Pt2AgB [P-3m1] by SevenNet-0 (machine-learned potential) → shear modulus (Hill average) 14.79 GPa, Young's modulus (Hill average) 42.28 GPa, elastic constant C11 120.6 GPa, elastic constant C12 110.1 GPa, elastic constant C13 81.12 GPa, elastic constant C33 119.3 GPa
ordered Zn0.2Hg0.8S0.8Te0.2 [I-4] by PBEsol → shear modulus (Hill average) 17.31 GPa, Young's modulus (Hill average) 47.23 GPa, elastic constant C11 76.91 GPa, elastic constant C12 45.04 GPa, elastic constant C13 51.06 GPa, elastic constant C33 71.99 GPa
Ti3Fe2Ag [P4/mmm] by PET-OMat-S (machine-learned potential) → shear modulus (Hill average) 52.19 GPa, Young's modulus (Hill average) 139.3 GPa, elastic constant C11 252.9 GPa, elastic constant C12 74.53 GPa, elastic constant C13 106.7 GPa, elastic constant C33 184.7 GPa
Nb3Mo2Al [P4/mmm] by MACE-MPA-0 (machine-learned potential) → shear modulus (Hill average) 60.25 GPa, Young's modulus (Hill average) 163.0 GPa, elastic constant C11 323.2 GPa, elastic constant C12 129.8 GPa, elastic constant C13 128.3 GPa, elastic constant C33 251.7 GPa